DFT-r2SCAN run on La2Pd9In (Cmmm, #65) finished: energy above the hull (EAH) = 19 meV atom⁻¹, cohesive energy E_c = 4.63 eV/atom, electronic density of states at the Fermi level N(E_F) = 0.45 per eV per atom, γ_band = 12.8 mJ/(mol K²), theoretical density = 9.87 g/cc
DFT-r2SCAN run on Ca2AlSi (Amm2, #38) finished: energy above the hull (EAH) = 21 meV atom⁻¹, cohesive energy E_c = 3.58 eV/atom, electronic density of states at the Fermi level N(E_F) = 0.29 per eV per atom, γ_band = 2.76 mJ/(mol K²), theoretical density = 2.16 g/cc
DFT-r2SCAN run on LaY2Rh (Pnma, #62) finished: energy above the hull (EAH) = 0.0 meV atom⁻¹, cohesive energy E_c = 4.91 eV/atom, electronic density of states at the Fermi level N(E_F) = 0.86 per eV per atom, γ_band = 8.12 mJ/(mol K²), theoretical density = 6.05 g/cc
r²SCAN+U run on Ce3O4Te (P4/mmm, #123) finished: energy above the hull (EAH) = 0.0 meV atom⁻¹, electronic density of states at the Fermi level N(E_F) = 0.89 per eV per atom, γ_band = 16.88 mJ/(mol K²), theoretical density = 6.89 g/cc, density of states at the Fermi level with spin-orbit coupling = 0.90 per eV per atom
DFT-r2SCAN run on Y2Co (C2/m) finished: energy above the hull (EAH) = 26 meV atom⁻¹, cohesive energy E_c = 4.37 eV/atom, electronic density of states at the Fermi level N(E_F) = 0.60 per eV per atom, γ_band = 4.23 mJ/(mol K²), theoretical density = 5.24 g/cc
DFT-r2SCAN run on MgHfRh2 (Fm-3m) finished: energy above the hull (EAH) = 0.0 meV atom⁻¹, cohesive energy E_c = 5.64 eV/atom, electronic density of states at the Fermi level N(E_F) = 0.20 per eV per atom, γ_band = 1.92 mJ/(mol K²), theoretical density = 10.71 g/cc, E_form (SOC) = -0.909 eV/atom
DFT-r2SCAN run on Zr2AuIn (P4/mmm, #123) finished: energy above the hull (EAH) = 23 meV atom⁻¹, cohesive energy E_c = 4.79 eV/atom, electronic density of states at the Fermi level N(E_F) = 0.73 per eV per atom, γ_band = 6.88 mJ/(mol K²), theoretical density = 9.91 g/cc, E_form (SOC) = -0.514 eV/atom
DFT-r2SCAN run on LiCa2PdN (P4/mmm, #123) finished: energy above the hull (EAH) = 71 meV atom⁻¹, cohesive energy E_c = 3.60 eV/atom, electronic density of states at the Fermi level N(E_F) = 0.017 per eV per atom, γ_band = 0.20 mJ/(mol K²), theoretical density = 3.77 g/cc